Simulation summary

With r2SCAN+U, we obtain for F5 O1 V2 in P1, triclinic an electrons per atom (filled shells, V 3d) of 2.9, a band centre from the valence band top (filled shells, V 3d) of -3.22 eV, an electrons per atom (filled shells, O 2p) of 4.6, a band centre from the valence band top (filled shells, O 2p) of -3.93 eV, an electrons per atom (filled shells, F 2p) of 5.6 and a band centre from the valence band top (filled shells, F 2p) of -5.06 eV.

With r²SCAN, we obtain for LaIr2GaP in P4/nmm an electrons per atom (filled shells, Ga 4s) of 1.1, a band centre from the Fermi level (filled shells, Ga 4s) of -6.87 eV, an electrons per atom (filled shells, Ga 4p) of 2.1, a band centre from the Fermi level (filled shells, Ga 4p) of -3.54 eV, an electrons per atom (filled shells, P 3p) of 3.4 and a band centre from the Fermi level (filled shells, P 3p) of -5.60 eV.

Calculations on yttrium zirconium phosphide (Y2ZrP3) in I4/mmm, tetragonal with r²SCAN yield an electrons per atom (filled shells, Y 4d) of 2.1, an electrons per atom (filled shells, Zr 4d) of 2.8, an electrons per atom (filled shells, P 3p) of 3.9 and a band centre from the Fermi level (filled shells, P 3p) of -3.22 eV.

Calculations on hafnium indium boride (Hf2InB2) in Cmmm, orthorhombic with r²SCAN yield an electrons per atom (filled shells, Hf 5d) of 3.0, a band centre from the Fermi level (filled shells, Hf 5d) of -3.04 eV, an electrons per atom (filled shells, In 5s) of 1.0, a band centre from the Fermi level (filled shells, In 5s) of -6.68 eV, an electrons per atom (filled shells, In 5p) of 2.2 and a band centre from the Fermi level (filled shells, In 5p) of -3.33 eV.

Calculations on TaZn2Ga intermetallic in P4/mmm, tetragonal with r²SCAN yield an electrons per atom (filled shells, Ga 4p) of 2.8 and a band centre from the Fermi level (filled shells, Ga 4p) of -4.27 eV.

Calculations on lanthanum rhodium zinc silicide (La3Rh2Zn2Si4) in Immm, orthorhombic with r²SCAN yield an electrons per atom (filled shells, Zn 3d) of 9.9, a band centre from the Fermi level (filled shells, Zn 3d) of -7.63 eV, an electrons per atom (filled shells, Si 3p) of 3.1 and a band centre from the Fermi level (filled shells, Si 3p) of -2.79 eV.

With r²SCAN, we obtain for Zr3Cu8 intermetallic in Pnma, orthorhombic an electrons per atom (filled shells, Zr 4d) of 3.3, a band centre from the Fermi level (filled shells, Zr 4d) of -2.23 eV, an electrons per atom (filled shells, Cu 3d) of 9.7 and a band centre from the Fermi level (filled shells, Cu 3d) of -3.37 eV.

Calculations on CsAgAl2Cl8 in P-3 with r2SCAN+rVV10 yield an electrons per atom (filled shells, Cs 5p) of 6.0, a band centre from the valence band top (filled shells, Cs 5p) of -6.66 eV, an electrons per atom (filled shells, Ag 4d) of 9.9, a band centre from the valence band top (filled shells, Ag 4d) of -1.30 eV, an electrons per atom (filled shells, Al 3p) of 1.5 and an electrons per atom (filled shells, Cl 3p) of 5.5.

With r2SCAN+rVV10, we obtain for C14H14N2O in P-1, triclinic an electrons per atom (filled shells, N 2p) of 3.1 and a band centre from the valence band top (filled shells, N 2p) of -4.73 eV.

With r2SCAN+rVV10, we obtain for H2 I4 La1 Pu1 in P-6m2, hexagonal an electrons per atom (filled shells, La 5d) of 2.0, an electrons per atom (filled shells, La 4f) of 0.2, a band centre from the valence band top (filled shells, La 4f) of -2.10 eV, an electrons per atom (filled shells, Pu 6d) of 2.2, an electrons per atom (filled shells, Pu 5f) of 5.3 and a band centre from the valence band top (filled shells, Pu 5f) of -0.81 eV.

With r²SCAN, we obtain for Ti6CrGa2 in P-62m an electrons per atom (filled shells, Ti 3d) of 2.9, a band centre from the Fermi level (filled shells, Ti 3d) of -1.26 eV, an electrons per atom (filled shells, Cr 3d) of 5.1, a band centre from the Fermi level (filled shells, Cr 3d) of -2.03 eV, an electrons per atom (filled shells, Ga 4s) of 1.3 and a band centre from the Fermi level (filled shells, Ga 4s) of -6.53 eV.

With r²SCAN, we obtain for copper chromium hafnium sulfide (CuCrHfS4) in Imma, orthorhombic an electrons per atom (filled shells, Cu 3d) of 9.7, a band centre from the valence band top (filled shells, Cu 3d) of -1.82 eV, an electrons per atom (filled shells, Cr 3d) of 4.7, a band centre from the valence band top (filled shells, Cr 3d) of -2.59 eV, an electrons per atom (filled shells, Hf 5d) of 2.6 and an electrons per atom (filled shells, S 3p) of 4.7.